Computed values

compound; space group; case; theory; remark; result; experiment
Ge2Te3; R-3m, rhombohedral; (01-18) slab; r2SCAN+rVV10; -; electron work function 5.0 eV; -
Ca5As3; P6_3/mcm, hexagonal; -; r2SCAN+rVV10; -; average volume per atom 26 Å³/atom; -
Co7W; P-6m2, hexagonal; (10-10) slab, WCo termination above 2 Co; DFT-r2SCAN; -; electron work function 4.5 eV; -
CoFe5P6O24; R3, rhombohedral; -; r2SCAN+U; -; second-order elastic constant C15 1.1 GPa; -
Y2Ti2Cu2O; I4/mmm; -; DFT-r2SCAN; -; magnetization M 0.0 μB per atom; -
ordered Hf0.75Zr0.25Rh; R-3m, rhombohedral; -; DFT-r2SCAN; -; "average Bader volume of Hf 13.2 Å3; average Bader volume of Zr 14.3 Å3; average Bader volume of Rh 21.4 Å3"; -
GdRbO2; R-3m, rhombohedral; 300 K; DFT-r2SCAN; -; "intragranular κ_lat along the a axis (grain size 100 nm) 6.6 W/m-K; grain-interior phonon thermal conductivity parallel to b at 100 nm grain size 6.6 W/m-K; intragrain lattice thermal conductivity along c for a grain size of 100 nm 2.7 W/m-K"; -
In2AuRh2; P4/mbm, tetragonal; -; DFT-r2SCAN; -; "electric field gradient Vzz at Rh -3.78 ×10²¹ V/m²; Rh quadrupolar asymmetry parameter ηQ 0.68; electric field gradient Vzz at In 13.7 ×10²¹ V/m²; In quadrupolar asymmetry parameter ηQ 0.64; magnitude of CQ(In) 255 MHz; highest zero-field quadrupole resonance frequency of the In nuclei 41.1 MHz"; -
Ba(ClO3)2·H2O; C2/c, monoclinic; O vacancy defect (VO), defect on 4e at 0, 0.8, 0.25, at the chemical potentials of the phases the host would decompose to; r2SCAN with HSE06 band edges; further charges may be stable; defect formation energy at the valence band maximum (q = 0) 3.19 eV; -
Ba3CaN2O; P4/mmm; -; DFT-PBEsol; -; average volume per atom 24 Å³/atom; -
titanium nickel tin; Pnma, orthorhombic; -; DFT-r2SCAN; -; "average Bader volume of Ti 11.5 Å3; average Bader volume of Ni 14.9 Å3; average Bader volume of Sn 23.1 Å3"; -
BaHN; I4mm, tetragonal; -; optB88-vdW; -; enthalpy of formation -0.8 eV per atom; BaHN (Fm-3m): formation enthalpy -225 kJ/mol (298 K)
ordered Sn0.25Si0.75; Cm, monoclinic; +1.5% (001) biaxial strain; r2SCAN-L; -; "elastic strain energy 4.379 meV/atom; average in-plane normal stress (+ tensile, − compressive) 2.200 GPa"; -
Y3La4S8; C2/m, monoclinic; -; r2SCAN+rVV10; -; "lightness (L*) 41; CIELAB a* 26; colour coordinate b* 8; C* (CIELAB color) 27"; -
amorphous Sc2O3; -; interstitial Cl, mean over sites; DFT-HSE06; "this method failed its lab check; a learned potential made the glass"; "(0/1+) donor level above the valence band 2.13 eV; (0/1+) donor level below the conduction band 3.35 eV; (1-/0) acceptor level above the valence band 1.19 eV; (1-/0) acceptor level below the conduction band 4.30 eV; (1-/1+) transition level above the valence band 1.66 eV; (1-/1+) transition level below the conduction band 3.83 eV"; -
GeV3O9; P4212; temperature: 300; DFT-HSE06; without scattering by spins; "highest principal lattice thermal conductivity at 300 K from the Peierls–Boltzmann equation with the HSE06 hybrid functional 3.50 W/m-K; direction-averaged LTC in the isotopically pure limit at 300 K (phonon BTE at the HSE06 level) 3.31 W/m-K; 300 K lattice thermal conductivity (LTC) along a from the Peierls–Boltzmann equation using HSE06 3.18 W/m-K; κ_lat along the b axis at 300 K from the phonon Boltzmann equation in HSE06 3.18 W/m-K; HSE06 κph(300 K) along the crystallographic c axis from the Peierls–Boltzmann equation 3.50 W/m-K"; -